When orthorhombic MgCrVS4 [Imma, no. 74] is calculated with r²SCAN, the isochoric heat capacity (50 K) is 23.8 J/(mol K), the isochoric heat capacity (100 K) is 74.9 J/(mol K), the isochoric heat capacity (200 K) is 133.7 J/(mol K), the isochoric heat capacity (298 K) is 154.0 J/(mol K), the isochoric heat capacity (600 K) is 169.4 J/(mol K) and the isochoric heat capacity (1000 K) is 172.9 J/(mol K). When hexagonal Sc3PdAl3Sn2 [P-62m, no. 189] is calculated with r²SCAN, the energy above hull is 24 meV/atom, the cohesive energy is 4.41 eV/atom, the states at Fermi level is 0.45 per eV per atom, the unenhanced Sommerfeld coefficient is 9.63 mJ/(mol K²), the density is 5.27 g/cm³ and the formation energy with spin-orbit coupling is -0.687 eV/atom. We ran PBEsol on EuGe2-type CaSi2 [P-3m1, no. 164] and found that its mean linear thermal expansion coefficient at 300 K is 11.48 10⁻⁶/K, its mean Grüneisen parameter at 300 K is 1.125, its heat capacity at constant pressure at 300 K is 67.50 J/(mol K) and its entropy at 298.15 K is 80.37 J/(mol K). When AlVW [P3m1] is calculated with PBEsol+DMFT, the electronic heat capacity coefficient γ is 3.030 mJ/(mol K²). We ran r2SCAN+rVV10 on amorphous Sb37Te55Se8 (remark: a learned potential made the glass) and found that its vibrational entropy at 300 K is 6.03 k_B per atom and its zero-point energy is 17.1 meV/atom. We ran r²SCAN on orthorhombic Zr3Fe4Sn4 [Pnma, no. 62] and found that its energy above hull is 61 meV/atom, its cohesive energy is 4.71 eV/atom, its states at Fermi level is 0.46 per eV per atom, its unenhanced Sommerfeld coefficient is 12.1 mJ/(mol K²), its density is 8.11 g/cm³ and its formation energy with spin-orbit coupling is -0.275 eV/atom. When Co2S [Cmcm] (at 8 GPa) is calculated with PBEsol+DMFT, the electronic heat capacity coefficient γ is 7.344 mJ/(mol K²). We ran r²SCAN on hexagonal MgRh6Bi4 [P-6m2, no. 187] and found that its energy above hull is 191 meV/atom, its cohesive energy is 4.01 eV/atom, its states at Fermi level is 0.56 per eV per atom, its unenhanced Sommerfeld coefficient is 14.6 mJ/(mol K²), its density is 11.56 g/cm³ and its formation energy with spin-orbit coupling is 0.004 eV/atom. We ran PBEsol+DMFT on tetragonal VP [I41md, no. 109] and found that its electronic heat capacity coefficient γ is 0.612 mJ/(mol K²). When trigonal GeSi5 [P3m1, no. 156] is calculated with PBEsol, the entropy at 298.15 K is 130.02 J/(mol K). We ran PBEsol+DMFT on tetragonal VCo4Al5(101) [P4/mmm, no. 123] (11.0 Å film) and found that its electronic heat capacity coefficient γ is 51.35 mJ/(mol K²). We ran r2SCAN+rVV10 on a-Al–Y–O (27.2 at.% Al, 12.8 at.% Y and 60 at.% O) (remark: a learned potential made the glass) and found that its vibrational entropy at 300 K is 1.92 k_B per atom and its zero-point energy is 81.0 meV/atom. When orthorhombic Bi3InS6 [Cmc21, no. 36] is calculated with r2SCAN+rVV10, the isochoric heat capacity (50 K) is 93 J/(mol K), the isochoric heat capacity (100 K) is 164 J/(mol K), the isochoric heat capacity (200 K) is 219 J/(mol K), the isochoric heat capacity (298 K) is 234 J/(mol K), the isochoric heat capacity (600 K) is 246 J/(mol K) and the isochoric heat capacity (1000 K) is 248 J/(mol K). When tetragonal Cu2AlBSe4 [I-4, no. 82] is calculated with PET-OMAD-S (machine-learned potential), the lowest optical phonon at the zone centre (negative if imaginary) is 64.39 cm⁻¹, the mean linear thermal expansion coefficient at 300 K is 7.144 10⁻⁶/K, the mean Grüneisen parameter at 300 K is 0.899, the heat capacity at constant pressure at 300 K is 178.16 J/(mol K) and the entropy at 298.15 K is 244.08 J/(mol K). We ran r²SCAN on G-phase Zr6Co7Al16 and found that its vibrational entropy (50 K) is 29 J/(mol K), its vibrational entropy (100 K) is 160 J/(mol K), its vibrational entropy (200 K) is 464 J/(mol K), its vibrational entropy (298 K) is 705 J/(mol K), its vibrational entropy (600 K) is 1174 J/(mol K) and its vibrational entropy (1000 K) is 1537 J/(mol K). When hexagonal Ru3Zn [P-6m2, no. 187] is calculated with r²SCAN, the energy above hull is 37 meV/atom, the cohesive energy is 5.11 eV/atom, the states at Fermi level is 0.50 per eV per atom, the unenhanced Sommerfeld coefficient is 4.76 mJ/(mol K²) and the density is 11.27 g/cm³. We ran r²SCAN on Ni21B6Sb2 [Fm-3m] and found that its energy above hull is 0.0 meV/atom, its cohesive energy is 5.07 eV/atom, its states at Fermi level is 0.61 per eV per atom, its unenhanced Sommerfeld coefficient is 41.5 mJ/(mol K²), its density is 8.86 g/cm³ and its formation energy with spin-orbit coupling is -0.241 eV/atom. When TaMoFe4 [P-3m1] (+1.2% biaxial strain in the (0001) plane) is calculated with PBEsol+DMFT, the electronic heat capacity coefficient γ is 33.114 mJ/(mol K²). When orthorhombic Nb5Al [Cmmm, no. 65] is calculated with r²SCAN, the energy above hull is 43 meV/atom, the cohesive energy is 6.09 eV/atom, the states at Fermi level is 0.84 per eV per atom, the unenhanced Sommerfeld coefficient is 11.94 mJ/(mol K²) and the density is 7.71 g/cm³. We ran PBEsol on AlB2N2P [I-4m2] and found that its lowest optical phonon at the zone centre (negative if imaginary) is 277.3 cm⁻¹, its mean linear thermal expansion coefficient at 300 K is 4.200 10⁻⁶/K, its thermal expansion coefficient across the c axis at 300 K is 5.437 10⁻⁶/K, its thermal expansion coefficient along the c axis at 300 K is 1.726 10⁻⁶/K, its mean Grüneisen parameter at 300 K is 1.066 and its heat capacity at constant pressure at 300 K is 86.28 J/(mol K). When NbNiGa [P-6m2] is calculated with r²SCAN, the energy above hull is 83 meV/atom, the cohesive energy is 5.00 eV/atom, the states at Fermi level is 0.51 per eV per atom, the unenhanced Sommerfeld coefficient is 3.60 mJ/(mol K²) and the density is 8.60 g/cm³. We ran r²SCAN on orthorhombic In14SnSb [Amm2, no. 38] and found that its cohesive energy is 2.45 eV/atom, its states at Fermi level is 0.43 per eV per atom, its unenhanced Sommerfeld coefficient is 16.3 mJ/(mol K²), its density is 7.11 g/cm³ and its formation energy with spin-orbit coupling is 0.012 eV/atom. When ReCo2Ge [Fm-3m] (on the lattice of MnCo2Ge) is calculated with PBEsol+DMFT, the electronic heat capacity coefficient γ is 18.772 mJ/(mol K²). When orthorhombic TaPt2Ni [F222, no. 22] is calculated with PBEsol+DMFT, the electronic heat capacity coefficient γ is 3.448 mJ/(mol K²). When hexagonal BaPdSn [P63/mmc, no. 194] (on the lattice of BaCuSn) is calculated with PBEsol+DMFT, the electronic heat capacity coefficient γ is 6.024 mJ/(mol K²). We ran r²SCAN on La2CuMnS5 [Cmc21] and found that its energy above hull is 43 meV/atom, its cohesive energy is 4.99 eV/atom, its states at Fermi level is 0.35 per eV per atom, its unenhanced Sommerfeld coefficient is 7.38 mJ/(mol K²) and its density is 4.93 g/cm³. When the (11-20) surface of Ru2CoAg [P3m1] (5.4 Å film) is calculated with PBEsol+DMFT, the electronic heat capacity coefficient γ is 35.816 mJ/(mol K²). When orthorhombic Ti2WGe6 [C222, no. 21] is calculated with r²SCAN, the energy above hull is 74 meV/atom, the cohesive energy is 4.74 eV/atom, the states at Fermi level is 0.26 per eV per atom, the unenhanced Sommerfeld coefficient is 5.58 mJ/(mol K²), the density is 8.54 g/cm³ and the formation energy with spin-orbit coupling is -0.221 eV/atom. We ran r²SCAN on NaPtCd2 [Fm-3m] and found that its energy above hull is 37 meV/atom, its cohesive energy is 2.53 eV/atom, its states at Fermi level is 0.33 per eV per atom, its unenhanced Sommerfeld coefficient is 3.12 mJ/(mol K²), its density is 9.87 g/cm³ and its formation energy with spin-orbit coupling is -0.287 eV/atom. When Pd2ZrAl [R-3m] is calculated with r²SCAN, the energy above hull is 22 meV/atom, the cohesive energy is 5.20 eV/atom, the states at Fermi level is 0.52 per eV per atom, the unenhanced Sommerfeld coefficient is 4.92 mJ/(mol K²) and the density is 8.27 g/cm³. We ran r²SCAN on VSbO5 [C2/c] and found that its vibrational entropy (50 K) is 9.8 J/(mol K), its vibrational entropy (100 K) is 32.9 J/(mol K), its vibrational entropy (200 K) is 84.0 J/(mol K), its vibrational entropy (298 K) is 128.8 J/(mol K), its vibrational entropy (600 K) is 228.2 J/(mol K) and its vibrational entropy (1000 K) is 311.5 J/(mol K). We ran r²SCAN on monoclinic Ba8RhAu2Zn [P2/m, no. 10] and found that its energy above hull is 44 meV/atom, its cohesive energy is 2.87 eV/atom, its states at Fermi level is 0.66 per eV per atom, its unenhanced Sommerfeld coefficient is 18.7 mJ/(mol K²), its density is 4.79 g/cm³ and its formation energy with spin-orbit coupling is -0.360 eV/atom.